formula & space group & case & method & result \\
\hline
WNiSi (tungsten nickel silicide) & Pnma & - & DFT (r2SCAN) & compression modulus 266 GPa \\
ScSn$_{5}$ intermetallic & Cmcm & wavelength: 633, thickness: 10 & DFT (PBEsol) & spectrally averaged (400–700 nm) volume-normalised absorption of a small nanosphere in water 10.7 μm² per μm³; spectrally averaged (700–1350 nm) volume-normalised absorption of a small nanosphere in water 1.9 μm² per μm³; avg. imaginary dielectric constant from band-to-band transitions (800–2500 nm) 76.7 \\